Calculated properties

| Compound | Space group | Case | Theory | Remark | Result |
|---|---|---|---|---|---|
| Pm-3m MgAg(110) on F-43m GaP(110) | - | - | r2SCAN+rVV10 | this method failed a lab check: work of separation | work of separation (WoS) 1.31 J m-2 |
| rhombohedral CaLaAsSe | R3m | (11-20)-oriented surface, 6.4 Å thick layer | DFT-PBEsol | - | surface ionization energy 3.50 eV |
| monoclinic CoFe2Br8 | C2/m | - | r2SCAN+U+rVV10 | - | ⟨V_Bader⟩(Co) 11.6 Å³; ⟨V_Bader⟩(Fe) 12.3 Å³; ⟨V_Bader⟩(Br) 36.1 Å³ |
| orthorhombic YAgAu2 | Pmmn | - | DFT (r2SCAN) | - | formation energy -0.65 eV atom⁻¹ |